With PBEsol, we obtain for Pb3 Se1 Te2 (P-6m2) a unit cell volume (Z = 1) of 191.3 Å³.

With r2SCAN, we obtain for Al2 In1 Lu1 O6 (P4/mmm) a volume of the unit cell (Z = 1) of 97.84 Å³ and a volume per atom of 9.784 Å³.

Calculations on As1 La1 Sn1 Zn1 (I4/mmm) with r²SCAN+rVV10 yield a volume of the conventional unit cell of 379.4 Å³, a number of atoms in the cell of 16 and a volume per atom of 23.71 Å³.

Calculations on Cs2 H2 Pd1 (I4/mmm) with r2SCAN yield a conventional cell volume (Z = 2) of 270.9 Å³ and a volume per atom of 27.09 Å³.

Calculations on BaMgAsF (P4/nmm) with PBEsol yield a unit cell volume (8 atoms) of 180.3 Å³ and a volume per atom of 22.54 Å³.

Calculations on Ag2HgGeTe3S (P1) with r²SCAN+rVV10 yield a unit cell volume (Z = 1) of 229.9 Å³.

With r²SCANh, we obtain for SrO2 (I4/mmm) a volume of the unit cell (6 atoms) of 82.92 Å³ and a volume per atom of 13.82 Å³.

Calculations on Co1 Cr3 (Immm) with r2SCAN (remark: doubtful) yield a unit-cell volume (Z = 2) of 89.56 Å³ and a volume per atom of 11.20 Å³.

Calculations on Hf1 O8 Si1 Ti1 Zr1 (P2) with LDA yield a volume of the unit cell (Z = 1) of 139.7 Å³.

With r2SCAN, we obtain for CaNi2Sn (R-3m) a conventional cell volume (hexagonal axes, 12 atoms) of 237.6 Å³.

Calculations on C2 S1 Si1 Ti4 (P-6m2) with AM05 yield a unit cell volume of 98.61 Å³ and a number of formula units Z of 1.

With r2SCAN, we obtain for Ca2 Cu1 In1 (P-3m1) a volume of the unit cell of 1920 Å³ and a number of atoms in the cell of 76.

With HSE06+D3, we obtain for As1 O6 Sb3 (P-1) a unit cell volume of 315.4 Å³ and a number of formula units Z of 2.

Calculations on O6 Sn1 Sr2 Zr1 (Fm-3m) with PBEsol yield a volume of the conventional unit cell of 546.3 Å³ and a number of formula units Z of 4.

With SevenNet-l3i5 (machine-learned potential), we obtain for NaCl-type yttrium monoselenide a conventional cell volume (8 atoms) of 193.6 Å³.

Calculations on HZO (P4/mmm) with PBE yield a unit cell volume (6 atoms) of 66.28 Å³.

Calculations on Sn3 Y1 (Amm2) with r2SCAN yield a unit-cell volume (Z = 4) of 432.6 Å³.

Calculations on bismuth arsenate (P2_1/m) with PBE yield a unit cell volume of 189.2 Å³ and a number of atoms in the cell of 12.

With r2SCAN, we obtain for H4 Mg2 Ru1 (Cmcm) a cell volume V of 278.0 Å³, a number of formula units Z of 4 and a volume per atom of 9.930 Å³.

With PBE+D3(BJ), we obtain for HfPtTe4 (P2/m) a cell volume (6 atoms) of 161.9 Å³.

With PBE+U, we obtain for Co1 F7 In1 Na2 (Ima2) a unit cell volume (Z = 4) of 627.0 Å³.

Calculations on Fe2 Ni1 Pt2 Si2 (Cm) with PBEsol yield a unit-cell volume (Z = 2) of 173.4 Å³ and a volume per atom of 12.39 Å³.

Calculations on C2 Nd1 Pa1 (R-3m) with HSE06 yield a unit cell volume (hexagonal axes) of 425.5 Å³, a number of atoms in the cell of 24 and a volume per atom of 17.73 Å³.

Calculations on B2 Mg2 Mo1 Rh5 (P4/mbm) with r2SCAN yield a unit cell volume (Z = 2) of 262.4 Å³.